Simulation summary

| Compound | Symmetry | Case | Method | Remark | Result |
|---|---|---|---|---|---|
| molybdenite (molybdenum disulfide) | P6$_{3}$/mmc | Si in an interstitial position ($\mathrm{Si_{i}}$), in the growth that favours it most | r2SCAN+rVV10 with HSE06 band edges | - | formation energy with Fermi level at valence band top (charge +2) 1.96 eV; formation energy with Fermi level at valence band top (charge +1) 2.77 eV; formation energy with Fermi level at valence band top (charge -2) 6.27 eV |
| Sr2ZnAs2 | Cmc21 | - | r2SCAN+rVV10 | - | field gradient Vzz (Zn) -2.93 ×10²¹ V/m²; field gradient's asymmetry (Zn) 0.79; quadrupole coupling size (Zn) 8.65 MHz; highest NQR line (Zn) 2.37 MHz |
| ZnSnSbP | I2$_{1}$2$_{1}$2$_{1}$ | - | r2SCAN+rVV10 | - | density 5.29 g/cm³; cohesive energy 2.99 eV/atom |
| ThNi5 | P6/mmm | - | r²SCAN | - | permittivity at 633 nm (ε1) -7.9; permittivity at 633 nm (ε2) 29 |
| AlCr$_{2}$Te$_{4}$ | P-3m1 | - | r²SCAN | - | bulk modulus 47 GPa |
| 4H-SiC | P63mc | B on C's site next to interstitial H | r²SCAN | - | binding energy (positive if they attract) (B_C(-1) + H_i(+1) → B_C–H_i(0)) 1.69 eV; binding energy (positive if they attract) (B_C(-1) + H_i(-1) → B_C–H_i(-2)) -0.53 eV |
| NaUBr6 | C2 | - | r2SCAN+U | - | hole mass (along b) 2.2 m_e; hole mass (at 6° from [101]) 2.4 m_e; hole mass (at 6° from [10−1]) 22 m_e |
| Ba$_{2}$SrCaPt | P4/mmm | - | r²SCAN | - | unscreened plasma energy of free electrons 2.74 eV; plasmonic quality −ε1/ε2 at 633 nm 1.2; sunlight absorbed by an opaque piece 44 %; daylight through a 10 nm film 62 %; width of hyperbolic range 0.00 eV |
| Sr on GaP(110) | - | - | r2SCAN with HSE06 band edges | this method failed a lab check: a barrier's change between two contacts on one III–V crystal; this method failed a lab check: a barrier's change between two nitrides or other such compounds on Si or Ge | electron barrier 1.07 eV; hole barrier 1.16 eV |
| Y$_{4}$AuTeS$_{2}$ | P2/m | - | r²SCAN | - | electrons per atom (filled shells, Y 4d) 2.2; band centre from the Fermi level (filled shells, Y 4d) -3.10 eV; electrons per atom (filled shells, Au 5d) 9.6; band centre from the Fermi level (filled shells, Au 5d) -5.12 eV; electrons per atom (filled shells, Te 5s) 1.6; band centre from the Fermi level (filled shells, Te 5s) -12.60 eV |
| AuRhS2 | R-3m | - | r²SCAN | - | formation energy -0.50 eV/atom |
| Sr2SiSe2S2 | P21/m | electrons | HSE06 + SOC | - | Seebeck coefficient at 900 K (doping 1e+18 per cm³) -643 μV/K; Seebeck coefficient at 900 K (doping 1e+19 per cm³) -445 μV/K; Seebeck coefficient at 900 K (doping 1e+20 per cm³) -254 μV/K; Seebeck coefficient at 900 K (doping 1e+21 per cm³) -113 μV/K |
| Rh$_{2}$Pt$_{9}$Ag | P4/mmm | - | r2SCAN + SOC | - | magnetic anisotropy constant 0.95 MJ/m³ |
| diuranium oxide phosphate (U$_{2}$O(PO$_{4}$)$_{2}$) | Cmce | - | r2SCAN+U | - | sizes of spin moments (with spin-orbit coupling, U) 1.50 μB |
| Lu5ScWO12 | P1 | - | GGA-PBEsol | - | shear modulus (Hill average) 74.72 GPa; Young's modulus (Hill average) 194.5 GPa; Poisson's ratio (Hill average) 0.302; longitudinal speed of sound in a polycrystal 5.367 km/s; transverse speed of sound in a polycrystal 2.861 km/s |
| Fm-3m Au(100) on Pm-3m KZnF3(100) | - | - | r2SCAN+rVV10 | - | shortest distance across 2.91 Å; interface dipole -0.0735 eV |
| Ag$_{3}$PdSc$_{3}$O$_{8}$ | C2/m | - | r2SCAN shifted to the HSE06 gap | - | calculated onset above band gap 0.16 eV; onset of direct absorption at 10 per μm 3.06 eV; direct absorption at 589 nm 0.00 per μm; efficiency of an ideal solar cell 0.5 μm thick by direct absorption 12.6 % |
| Sr$_{2}$Ir$_{4}$InGe$_{3}$ | P-4m2 | - | r²SCAN | - | colour CIELAB (L*) 78; colour CIELAB (a*) 1; colour CIELAB (b*) 2; colour CIELAB (C*) 2 |
| BiMgO(PO$_{4}$) | P2$_{1}$/c | at 600 K | r²SCAN | - | lattice thermal conductivity 1.6 W/(m K); isotopically pure lattice thermal conductivity 1.6 W/(m K); lattice thermal conductivity in 100 nm grains 1.4 W/(m K); lattice thermal diffusivity 0.54 mm²/s; isochoric heat capacity 2.90 MJ/(m³ K); heat capacity weighted anharmonic linewidth percent of frequency 5.8 |
| largely disordered RuZr/a-HfO$_{2}$, with 7 interfacial O atoms per nm² | - | - | r²SCAN | a learned potential made the glass; this method failed its lab check | effective work function 3.819 eV |
| sodium octafluoroprotactinate(V) (Na$_{3}$PaF$_{8}$) | I4/mmm | - | r²SCAN | - | elastic constant (C11) 101 GPa; elastic constant (C12) 22.9 GPa; elastic constant (C13) 22.1 GPa; elastic constant (C33) 104 GPa; elastic constant (C44) 17.7 GPa; elastic constant (C66) 17.1 GPa |
| CoAs$_{2}$O$_{4}$ | P4$_{2}$/m | at 600 K | r2SCAN+U | - | lattice thermal conductivity 2.7 W/(m K); isotopically pure lattice thermal conductivity 2.7 W/(m K); lattice thermal conductivity in 100 nm grains 2.2 W/(m K); lattice thermal diffusivity 0.98 mm²/s; isochoric heat capacity 2.72 MJ/(m³ K); heat capacity weighted anharmonic linewidth percent of frequency 4.4 |
| Ca$_{2}$CuF$_{8}$(110) surface | C2/m | F-terminated, with F and Cu beneath, from the bulk band edges | r²SCAN | The electron affinity lies outside the usual range, so it may be wrong | surface ionization energy 9.47 eV |
| I4/mmm MoSi2(001) on F-43m BN(100) | - | - | r2SCAN+rVV10 with HSE06 band edges | this method failed a lab check: a barrier's change between two metals on one substrate | electron barrier 3.34 eV; hole barrier 2.45 eV |